DFT results

crystal, symmetry, theory, remark, result
Mn₆LuGe₄Si₂, "P6/mmm, hexagonal", PBEsol, -, cell volume (Z = 1) 173.3 Å³
NbSiS2Br6, P-1, r2SCAN+rVV10, -, cell volume 606.8 Å³; number of atoms in the cell 20
Pt₃Ru₄, "I4/mmm, tetragonal", PBEsol, -, cell volume 196.7 Å³; number of formula units Z 2
Sn₂InRbSe₆, "P1, triclinic", r2SCAN, -, cell volume 653.0 Å³; number of atoms in the cell 20
ZrTi3O2S2, P3m1, SevenNet-0 (machine-learned potential), doubtful: it relaxed to a cell whose proportions differ from the given one's by over 8%, cell volume 104.3 Å³; number of atoms in the cell 8
SnCo₁₀Mn₁₇Si₈, "I4/mmm, tetragonal", r2SCAN, -, cell volume 829.4 Å³; number of atoms in the cell 72
HfZrO4, P21, PBE, -, cell volume 137.4 Å³; number of atoms in the cell 12; volume per atom 11.45 Å³
Ga₂Sr₅, "C2/c, monoclinic", r2SCAN, -, cell volume (28 atoms) 1138 Å³
Fe2MnSi, Fm-3m, rVV10, -, cell volume (Z = 4) 176.5 Å³
anticotunnite magnesium germanide, -, LAK, -, cell volume 240.8 Å³; number of atoms in the cell 12
Zn₄MgSSe₄, "R3m, rhombohedral", PBEsol0, -, cell volume (hexagonal axes) 669.5 Å³; number of formula units Z 3
In₂Au₆Ge, "C2/m, monoclinic", PBEsol, -, cell volume (Z = 2) 331.2 Å³
NbAlK₂O₅, "P-6m2, hexagonal", r2SCAN, -, cell volume (Z = 2) 276.8 Å³
AuAgIn4, P4/mmm, r2SCAN, -, cell volume 143.0 Å³; number of atoms in the cell 6
BaSr2Mn3O9, P63/mmc, PBE+U, -, cell volume (30 atoms) 367.5 Å³
AuCoSi₂, "Pmn2₁, orthorhombic", SevenNet-0 (machine-learned potential), doubtful: it relaxed to a cell whose proportions differ from the given one's by over 8%, cell volume (8 atoms) 114.0 Å³; volume per atom 14.25 Å³
Sn₂CdMgO₆, "R3, rhombohedral", PBEsol, -, cell volume (hexagonal axes) 364.0 Å³; number of atoms in the cell 30; volume per atom 12.13 Å³
Sc₄CNSe₂, "P2/m, monoclinic", r2SCAN, -, cell volume (Z = 1) 127.3 Å³; volume per atom 15.91 Å³
Al₅GaAs₆, "C222, orthorhombic", rev-vdW-DF2, -, cell volume 566.2 Å³; number of formula units Z 2
TaScBa₂O₆, "P4/mmm, tetragonal", MACE-MPA-0 (machine-learned potential), -, cell volume (10 atoms) 145.0 Å³
InB₃N₄, "Amm2, orthorhombic", GFN1-xTB (tight binding), doubtful: it relaxed to a cell whose proportions differ from the given one's by over 8%, cell volume 191.0 Å³; number of formula units Z 2; volume per atom 11.94 Å³
calcium tellurate, "I4₁/a, tetragonal", r2SCAN, -, cell volume (Z = 4) 316.3 Å³
Ga₂La, "Fd-3m, cubic", SevenNet-l3i5 (machine-learned potential), -, cell volume 537.7 Å³; number of formula units Z 8
AlGaZn₂Zr₂, "P-6m2, hexagonal", PET-OMAD-S (machine-learned potential), -, cell volume 101.4 Å³; number of formula units Z 1